When orthorhombic Ga₃AlN₂As₂ [Fmm2] is calculated with DFT (r2SCAN), the volume is 16.2 Å³ per atom. When monoclinic KAgZnO₂ [C2/m] is calculated with DFT-PBEsol, the volume is 16.0 Å³ per atom. We ran BEEF-vdW on orthorhombic La₃CeCu₂O₈ [Amm2] and found that its volume is 14.4 Å³ per atom. We ran DFT (r2SCAN) on trigonal TlErCr₂O₈ [P3̄m1] and found that its volume is 17.7 Å³ per atom. We ran DFT (r2SCAN) on LiAgAl2Se4 [I-4] and found that its volume is 23.9 Å³ per atom. When Li3Ca2NbP4 [P-3m1] is calculated with DFT (r2SCAN), the volume is 20.4 Å³ per atom. When monoclinic Na₂BeGeSe₂S₂ [C2] is calculated with DFT-PBEsol, the volume is 22.0 Å³ per atom. When monoclinic Ta₂W₅ [C2/m] is calculated with DFT (r2SCAN), the volume is 16.4 Å³ per atom.